Simulation summary

formula	space group	system	theory	remark	total (electronic + ionic) dielectric constant	measured
rubidium europium oxide RbEuO2	#166	-	PBEsol+U	-	17	-
sodium silver sulfide Na3AgS2	#72	-	r2SCAN meta-GGA	-	6	-
As2BaGeO8	#12	-	r2SCAN meta-GGA	-	10	-
copper zinc titanium sulfide Cu2ZnTiS4	#121	-	r2SCAN meta-GGA	-	13	-
Br3ClLi2Mg	#38	-	DFT (PBEsol)	-	9	-
bismuth orthovanadate	#5	-	r2SCAN+D3(BJ)-ATM	-	18	BiVO4 (monoclinic scheelite): static permittivity = 68 (ceramic, at microwave frequency)
Al2Te2Se	Imm2	-	r2SCAN and r2SCAN+rVV10	-	9	-
barium calcium fluoride BaCaF4	#36	-	DFT (PBEsol)	-	10	-
Pt4S4SiSn3	#1	-	DFT (PBEsol)	doubtful	25	-
CdN2Si	#122	biaxial ε∥ = -1.2%, (001) plane	SOGGA	-	11	-
Ba2CdTeO6	R-3	+3.6% biaxial strain in the (0001) plane	DFT (PBEsol)	-	21	-
calcite-type aluminium orthoborate	#167	-	r2SCAN meta-GGA	-	8	-